When NbW5Mo4 [P4/mmm, tetragonal] is calculated with MACE-MPA-0 (machine-learned potential), the cell volume V (10 atoms) is 160.6 Å³ and the volume per atom is 16.06 Å³. When V3Te4Se2 [Cm] is calculated with rev-vdW-DF2, the cell volume V (18 atoms) is 409.8 Å³. We ran PET-OMAD-S (machine-learned potential) on Cu2Ni3Sn2 [Cm] (remark: doubtful: it relaxed to a cell whose proportions differ from the given one's by over 8%) and found that its cell volume V (Z = 2) is 204.0 Å³ and its volume per atom is 14.57 Å³. When zinc-blende TiC [F-43m] is calculated with PBE, the cell volume V (Z = 4) is 106.4 Å³. We ran r2SCAN on Rb4AuI2Cl [P2/m] and found that its cell volume V is 357.0 Å³ and its number of atoms in the cell is 8. We ran r²SCAN+rVV10 on YPd3Bi3 [P3m1, trigonal] and found that its cell volume V is 1476 Å³ and its number of atoms in the cell is 63. When ferberite (FeWO4) [P2/c] is calculated with HSE06, the cell volume V is 134.2 Å³, the number of atoms in the cell is 12 and the volume per atom is 11.18 Å³. We ran r2SCAN on V5InC2 [Immm, orthorhombic] and found that its cell volume V (Z = 2) is 192.3 Å³ and its volume per atom is 12.02 Å³. We ran r2SCAN on Mg3InN3 [Ima2] and found that its cell volume V is 363.2 Å³, its number of formula units Z is 4 and its volume per atom is 12.97 Å³. When Heusler TaRu2Al is calculated with MS2, the cell volume V is 229.9 Å³ and the number of atoms in the cell is 16. We ran r²SCAN+rVV10 on cadmium telluride [Pnnm, orthorhombic] and found that its cell volume V is 837.6 Å³, its number of atoms in the cell is 24 and its volume per atom is 34.90 Å³. We ran r²SCAN+U on CsFeF3 [C2/c, monoclinic] and found that its cell volume V (Z = 4) is 368.8 Å³. We ran r²SCAN+rVV10 on Ga2SiS [I-42d, tetragonal] and found that its cell volume V (Z = 4) is 340.6 Å³ and its volume per atom is 21.29 Å³. When SrIrNi [Imma] is calculated with HSE06, the cell volume V is 213.4 Å³ and the number of atoms in the cell is 12. We ran LDA on RuPt [Pm-3m, cubic] and found that its cell volume V is 28.39 Å³ and its number of atoms in the cell is 2. We ran r2SCAN on Na3TcO5 [P3121, trigonal] and found that its cell volume V (Z = 3) is 351.0 Å³. When Mg3ZnSi2O8 [R-3m, rhombohedral] is calculated with SevenNet-0 (machine-learned potential), the cell volume V (hexagonal axes, 42 atoms) is 410.6 Å³ and the volume per atom is 9.776 Å³. When Zr4Ti3N7 [C2/m, monoclinic] is calculated with PBEsol, the cell volume V (28 atoms) is 301.9 Å³ and the volume per atom is 10.78 Å³. When beryllium oxide [F-43m, cubic] is calculated with SevenNet-0 (machine-learned potential), the cell volume V (Z = 4) is 55.90 Å³. We ran r2SCAN on Ag3In8Ga [I4/mmm] and found that its cell volume V (Z = 2) is 582.5 Å³ and its volume per atom is 24.27 Å³. We ran WC on SrMgZnAl2 [I-4m2, tetragonal] and found that its cell volume V (Z = 2) is 225.2 Å³ and its volume per atom is 22.52 Å³. We ran r²SCAN+rVV10 on Cu3Ga2Sb3 [Imm2] and found that its cell volume V (Z = 2) is 343.2 Å³. We ran r2SCAN on Li10Zn4O9 [P42/nmc, tetragonal] and found that its cell volume V (Z = 2) is 431.9 Å³ and its volume per atom is 9.390 Å³. We ran r2SCAN on TaFe3 [P4/mmm] and found that its cell volume V (4 atoms) is 51.24 Å³ and its volume per atom is 12.81 Å³.